r2SCAN run on PuGe2 (space group I4_1/amd) (remark: metallic, and in good metals electrons carry most of the heat) finished: bulk modulus divided by modulus of rigidity = 2.17, speed of sound (longitudinal) = 3.31 km/s, transverse sound velocity = 1.77 km/s, Debye sound velocity vD = 1.98 km/s, Debye temp. = 210 K, amorphous limit of the lattice thermal conductivity = 0.49 W/mK
r2SCAN run on Mg3Si4O10(O2) (space group Cc) finished: refractive index n for polarisation along θ = 9° from z, φ = 0° from x = 1.533, refractive index n for polarisation along θ = 81° from z, φ = 180° from x = 1.571, nb = 1.573
r2SCAN run on NbVGaC (space group P-6m2) finished: number of electrons in occupied 4p states per Ga atom = 2.2, band center ε_4p − EF of occupied Ga states = -3.17 eV, number of electrons in occupied 2p states per C atom = 3.2, band center ε_2p − EF of occupied C states = -4.63 eV
r2SCAN+rVV10 run on Rb2MnSiSe4 (space group Fddd) finished: TCW = -48 K
r2SCAN run on Eu3ReO6 (space group P2_1/c) finished: volume = 14 Å³ per atom
r2SCAN+rVV10 run on palladium(111) [Fm-3m]/YCo5(0001) [P6/mmm] finished: ideal work of separation = 4.99 J/m2, closest atomic contact across the interface = 2.51 angstrom, work function difference (film minus the substrate) = 0.73 eV
optB88-vdW run on Cs2Rb2OBr2 (space group I4/mmm) finished: elastic stiffness c44 = 3.06 GPa, Poisson's ratio (Hill) = 0.331
HSE06 with spin–orbit coupling run on In0.0625Ga0.9375P0.8125Sb0.1875/Al0.4375Ga0.5625As heterojunction on GaAs0.125P0.875(001) finished: conduction-band edge of the second layer above that of the first layer = 0.001 eV, valence-band edge of the first layer above that of the second layer = 0.168 eV, calculated bandgap of the first layer = 1.463 eV, calculated bandgap of the second layer = 1.632 eV
r2SCAN run on Pd3Ga2 (space group I4/mmm) finished: shortest Pd–Ga distance = 2.54 angstrom
r2SCAN run on BeIn2S4 (space group I-42m), T/K = 600 finished: lattice thermal conductivity κL in the a direction = 5.0 W/mK, κ_lat (b axis) = 5.0 W/mK, κ_lat (c axis) = 5.0 W/mK
r2SCAN run on Cm2H4Se (space group R-3m) finished: volume = 13 Å³ per atom
r2SCAN+rVV10 run on C10H12CuN4O6S2 (space group P-1) finished: shortest O–H distance = 0.98 angstrom, shortest N–H distance = 1.01 angstrom, shortest C–H distance = 1.08 angstrom, shortest C–O distance = 1.24 angstrom, shortest C–N distance = 1.33 angstrom, shortest C–C distance = 1.35 angstrom
PBEsol run on CaMg2As2 (space group P-3m1) finished: orientation-averaged phonon thermal conductivity at room temperature = 6.022 W/mK, phonon thermal conductivity perpendicular to the c-axis at room temperature = 6.295 W/mK, lattice thermal conductivity parallel to c (300 K) = 5.476 W/mK, orientation-averaged phonon thermal conductivity at room temperature for isotopically pure material = 6.094 W/mK
r2SCAN+rVV10 run on AuSb3Se3 (space group P2_1/m) finished: electronic DOS at the Fermi energy = 0.31 per eV per atom
SevenNet-0 (machine-learned potential) run on BaAu2GaGe (space group I-4m2), (110) plane strained biaxially by -0.75% finished: lowest zone-centre optic mode frequency (negative when imaginary) = 45.23 1/cm
HSE06 run on Pt3Zr(SO4)4 (space group P1) finished: calculated band gap = 2.0 eV